Computed values

| Crystal | Space group | Case | Functional | Remark | Result |
|---|---|---|---|---|---|
| Ag3Te2Cl | No. 2 | - | r2SCAN+rVV10 | - | mean atomic volume 25.3 Å3/atom |
| YInSe3 | No. 36 | - | DD-r2SCANH with spin-orbit coupling | - | calculated bandgap 2.58 eV |
| Hf2ZrRh | No. 123 | - | r2SCAN | - | NN Hf–Rh separation 2.82 Å; NN Hf–Zr separation 3.11 Å |
| Cd4Zn2SeS3Te2 | No. 5 | -3% biaxial strain in the (001) plane | HLE17 | - | calculated bandgap 1.46 eV |
| a-SiScON (32 at.% Si, 2.8 at.% Sc, 59.4 at.% O and 5.9 at.% N) | - | - | HSE06 | a learned potential made the glass | calculated bandgap with tail states 5.069 eV |
| Cu3Te4 | No. 12 | - | r2SCAN+rVV10 | - | (ρλ)_max (worst transport axis) 39.9 ×10⁻¹⁶ Ω m² |
| HfZrSSe3 | No. 8 | nanosheet, 2 layers | r2SCAN+D3(BJ) | - | energy of cleavage 0.36 J m⁻² |
| Nb2Si(100) surface | No. 140 | 6.1 Å film | r2SCAN | - | surface formation energy 3.16 J m⁻² |
| La-terminated La2SiO5(010) with a Pt(111) overlayer | - | - | r2SCAN+rVV10 | - | equilibrium interfacial distance d0 2.34 Å |
| Pt2HfIn | No. 225 | - | PBEsol | - | mass density 16.18 g/cm3; formation energy with respect to competing phases 67 meV atom⁻¹; electronic DOS g(EF) 0.50 per eV per atom |
| HgZn2Te3 | No. 44 | - | CAM-B3LYP | - | calculated minimum vertical band gap 3.615 eV |
| RhPdZn4 | No. 12 | - | r2SCAN | - | single-crystal elastic constant C46 -1.9 GPa |
| GaAs0.964N0.036 | No. 216 | random solid solution | HSE06 | - | calculated bandgap 1.08 eV |
| C15H23NO5 | No. 1 | - | r2SCAN+rVV10 | - | shear modulus G 7.3 GPa; E 18.7 GPa; Poisson's ratio σ 0.27; mass density 1.37 g/cm3; bulk modulus of elasticity 12.6 GPa; universal anisotropy index A^U 1.1 |
| PaHTeS | No. 160 | - | r2SCAN+rVV10 | - | NN Pa–H separation 2.26 Å; NN Pa–S separation 2.73 Å; NN H–Te separation 2.99 Å |
| Ba3ThB24 | No. 229 | - | r2SCAN | - | enthalpy of formation -0.51 eV per atom |
| Sb8Se3S9 | No. 2 | - | r2SCAN+rVV10 | - | Sb a-axis RMS displacement at 298 K 0.119 Å; u_rms(Sb) along b at 298 K 0.144 Å; square root of the c-axis mean-square displacement (MSD) of Sb at 298 K 0.124 Å; Se a-axis RMS displacement at 298 K 0.112 Å; u_rms(Se) along b at 298 K 0.115 Å; square root of the c-axis mean-square displacement (MSD) of Se at 298 K 0.115 Å |
| Ga4N2PAs | No. 121 | - | HISS | - | lowest optical phonon frequency at Γ (imaginary shown as negative) 129.7 1/cm |
| SrHfO3/La0.5Bi0.5Ga0.5In0.5O3 heterojunction grown on SrHfO3(001) | - | - | a dielectric-dependent hybrid + spin-orbit coupling | - | valence band lineup (SrHfO3 measured from La0.5Bi0.5Ga0.5In0.5O3) -0.943 eV; calculated bandgap of SrHfO3 6.437 eV; calculated bandgap of La0.5Bi0.5Ga0.5In0.5O3 3.920 eV |
| BaPt4B | P6/mmm | - | r2SCAN | metallic, and in good metals electrons carry most of the heat | Pugh's ratio B/G 3.38; longitudinal speed of sound 3.90 km/s; shear sound velocity 1.80 km/s; average acoustic velocity 2.02 km/s; Debye temperature 233 K; minimal lattice thermal conductivity (k_min) 0.62 W m⁻¹ K⁻¹ |
| Y2RuZn6 | No. 164 | - | r2SCAN | - | dip position in the reflection spectrum 740 nm; reflectivity at the bottom of the spectral dip 55 % |
| W3Mo3Ni2 | No. 99 | +3% shear strain between [001] and [110] | r2SCAN | - | electronic density of states near the Fermi level (within about 0.2 eV) 0.770 states/eV per atom; strain energy per atom 5.987 meV atom⁻¹; shear stress σs 4.438 GPa |
| LiSmGe | P-62m | - | r2SCAN + spin-orbit coupling | The undoped crystal's own electrons and holes change the coefficient by 10 μV/K or more up to 10²⁰ per cm³ at 300 K, up to 10²⁰ at 600 K and up to 10²¹ at 900 K, and the second set's often at heavier doping and lower temperature too. Those values, of which some even have their sign reversed, hang on the overlap, and on giving electrons and holes the same relaxation time. r2SCAN can close a real gap. In the DFT code and without spin-orbit coupling, HSE06 gives these bands no gap | undoped electrical conductivity over relaxation time along the a axis at room temperature 2.5 ×10¹⁸ per Ω m s; undoped electrical conductivity over relaxation time along the a axis at 600 K 4.7 ×10¹⁸ per Ω m s; undoped electrical conductivity over relaxation time along the a axis at 900 K 6.7 ×10¹⁸ per Ω m s; conductivity-to-relaxation-time ratio (undoped, c direction, 300 K) 14 ×10¹⁸ per Ω m s; conductivity-to-relaxation-time ratio (undoped, c direction, 600 K) 27 ×10¹⁸ per Ω m s; conductivity-to-relaxation-time ratio (undoped, c direction, 900 K) 40 ×10¹⁸ per Ω m s |
| WV2O6 | P42/mnm | Ta substituting for V, 1 in 8 | PBEsol | - | electronic density of states near the Fermi level (within about 0.4 eV) 0.477 states/eV per atom; spin polarization near the Fermi level 31.32 %; total spin magnetic moment of the cell 6.915 Bohr magnetons; highest spin magnetic moment among all atomic sites 1.265 Bohr magnetons |